Computed values

[PBEsol] BaSrCoNiO6 [F-43m, cubic]: mass density = 6.502 g/cc, mean nearest-neighbour (NN) spacing = 2.062 Å, unit cell dimension a = 7.652 Å, mean distance between the cobalt site and the 6 closest atoms = 1.897 Å
[r2SCAN + spin-orbit coupling] CsCl-type LiAg [Pm-3m, cubic] (remark: The undoped crystal's own electrons and holes change the coefficient by 10 μV/K or more up to 10²⁰ per cm³ at 300 K, up to 10²¹ at 600 K and up to 10²¹ at 900 K, and the second set's often at heavier doping and lower temperature too. Those values, of which some even have their sign reversed, hang on the overlap, and on giving electrons and holes the same relaxation time. r2SCAN can close a real gap. HSE06 gives these bands no gap): ratio of electrical conductivity to relaxation time at room temperature without doping = 1200 ×10¹⁸ per Ω m s, ratio of electrical conductivity to relaxation time at 600 K without doping = 1200 ×10¹⁸ per Ω m s, ratio of electrical conductivity to relaxation time at 900 K without doping = 1200 ×10¹⁸ per Ω m s
[PET-OMat-S (machine-learned potential)] FePbTeO6 [P-31m]: bulk modulus B_0 = 51 GPa
[r²SCAN] Hf6NO [R-3, rhombohedral], P = 1.5 GPa: volume change = -0.922 %
[HSE06] Mo3IrPt2 (100) [P2/m, monoclinic], slab thickness = 4.9 Å: theoretical VBM–CBM gap = 0.00 eV
[r²SCAN] Nb6C2ON3 [Cm], +1.2% biaxial strain in the (001) plane: theoretical VBM–CBM gap = 0.00 eV
[PBEsol] CaLaIn4 [Imm2], -3% uniaxial strain along [100] (remark: without LO-TO splitting): ω_max(Γ) = 164 cm^-1
[r²SCAN] Na9GdSi4S12 [C2]: effective density of states at the valence band edge at room temperature = 3e+20 cm⁻³, E(VB) − E(VB−1) in the spin channel of the valence-band maximum = 0.16 eV, absolute VBM↑–VBM↓ separation = 0.01 eV